DFT results

Formula	Case	experiment	Method	Result
TiO2-terminated cubic perovskite-structured SrTiO$_3$(001) with an In(101) overlayer	-	-	r²SCAN+rVV10 with HSE06 band edges	n-type SBH 0.133 eV
K2NiF4-type calcium orthosilicate	[110] axis strained uniaxially by +2.4%	unstrained Ca2SiO4 (larnite): refractive index = 1.715 (at 589 nm, single tabulated value)	r²SCAN+D4	lowest ω$_{opt}$(Γ) (< 0 if imaginary) 184.8 cm⁻¹; average electronic part of the relative permittivity 3.497; static refractive index n(0) averaged over directions 1.870